Ba2In2Se5 (space group Pbca)
functional: r²SCAN+rVV10
elastic shear modulus: 17 GPa
modulus of elasticity: 44 GPa

amorphous Si2N2O, Y on Si's site
functional: DFT-HSE06
remark: this method failed its lab check in oxides; a learned potential made the glass
σ of ε(0/-1) − E_VBM over sites: 0.32 eV

Tl2ZrBr6 (space group R-3)
functional: r²SCAN+rVV10
energy above the convex hull: 5 meV atom⁻¹
cohesive energy: 3.53 eV per atom
volumetric mass density: 5.69 g/cm^3
ΔHf (incl. SOC): -1.314 eV per atom

HT-clinoenstatite MgSiO3, spin-unpolarized
functional: r²SCAN+U+rVV10
volumetric mass density: 3.13 g/cm^3
observed: MgSiO3 (enstatite, Pbca): density 3.19 g/cm³ (initial density before shock)